Be₂BaN₂ (I4/mcm) | AFQMC on cohesion (with the RPA's size correction) | cohesive energy from auxiliary-field quantum Monte Carlo: 4.872 eV atom⁻¹ | ratio of the correlation contribution to the total cohesive energy: 36 %